DFT results

crystal; space group; system; functional; energy of formation [eV per atom]; experimental value
LaCu2N2; I-4m2; nonmagnetic calculation; r2SCAN; -0.36; -
K2LiScP2; P-4m2; -; r2SCANh; -0.97; -
Ti3WAl2C2; P3m1; -; r2SCAN; -0.69; -
Na2MgHgSb2; P-4m2; -; r2SCAN; -0.43; -
LiYbAs; P-62m; -; r2SCAN+rVV10; -1.22; -
LiFeF4; P-1; -; r2SCAN+U; -2.79; -
selenium disulfide; P-3m1; -; rev-vdW-DF2; 0.21; -
elpasolite Rb2KScF6; -; -; r2SCAN; -3.56; -
Mn3MoO6; R3; -; r2SCAN+U; -2.01; -
ZrHf3C4; Pmmm; -; PBEsol; -1.01; -
Ni2Al2Si; P3m1; -; r2SCAN; -0.60; -
KNa4(CN2)2(N3); C2/m; -; r2SCAN; -0.47; -
ZrFeAs; P-62m; -; r2SCAN; -0.77; -
KIrB; P4/nmm; -; PBEsol; -0.17; -
Mg8SnGe3; Pm-3m; -; PET-OMAD-S (machine-learned potential); -0.26; -
NbSiBr8; C2/m; -; r2SCAN+rVV10; -0.94; -
RbAuCl3; P42/mnm; -; r2SCAN+rVV10; -1.25; -
zircon-type ScPO4; I41/amd; -; PBE; -2.84; -
RbCo2F6; F-43m; -; HSE06; -2.47; -
phosphorus sesquisulfide; Pnma; -; r2SCAN+D4; -0.15; P4S3 (A): formation enthalpy = -53.5 kcal/mol (298 K)
PdSnF8; Imm2; -; r2SCAN; -1.96; -
Li2CdF4; C2/m; -; rev-vdW-DF2; -2.69; -
EuTa2O6; P4/mmm; -; r2SCAN; -3.26; -
cupric chloride; C2/c; -; r2SCAN+D4; -0.74; CuCl2 (C2/m): formation enthalpy = -52 kcal/mol (298 K)
CrSnOsO6; P42nm; -; r2SCAN; -1.70; -
ZrCoGaAl4; P4/mmm; -; r2SCAN; -0.50; -
LiN; Immm; -; r2SCAN; -0.38; -
C28P10OCl6; P3; -; r2SCAN+rVV10; -0.20; -
PdBi2; Fm-3m; -; r2SCAN+rVV10; -0.22; -
RhGaAs; F-43m; -; r2SCAN; -0.40; -
double perovskite Ba2ScNbO6; -; -; r2SCAN+rVV10; -3.50; -
Au2ZrGa; Fm-3m; -; r2SCAN; -0.46; -